DFT results

According to PBE+U, the europium iridium carbide EuIr2C2 [Fddd, No. 70] (remark: another spin order may be lower) has a magnetic moment of 7.12 μB per formula unit.

At the r²SCAN level, the cesium strontium mercury fluoride Cs4SrHgF8 [P4/mbm, No. 127] shows a total spin moment per formula unit of 0.00 μB.

According to r²SCAN, the Mn-Co-In compound MnCo4In3 [R-3m, No. 166] (remark: another spin order may be lower) has a net magnetic moment of 7.50 μB/formula unit.

At the BEEF-vdW level, the Fe-Pt-Al compound FePtAl [P63/mmc, No. 194] shows a magnetic moment of 2.74 μB/formula unit.

At the r2SCAN+U level, the rubidium chromium hafnium fluoride RbCrHfF7 [Cmcm, No. 63] (remark: the magnetic order is undecided) shows a magnetic moment of 0.00 μB per formula unit.

According to r²SCAN, the gadolinium aluminum silicide Gd2AlSi2 [Immm, No. 71] (remark: the magnetic order is undecided) has a total spin moment of 14.64 μB/formula unit.

At the r2SCAN+U level, CuMnPdO4 [Imma] shows a total magnetic moment of 0.00 μB/formula unit.

At the r2SCAN+U level, ZnMn(CO3)2 [R-3, No. 148] shows a magnetic moment per formula unit of 0.00 μB.